Computed values

Within HSE06, with a core hole, InNb3O9 (Pmc21, No. 26) is found to have a range of the O 1s binding energies over the sites in HSE06 of 0.66 eV.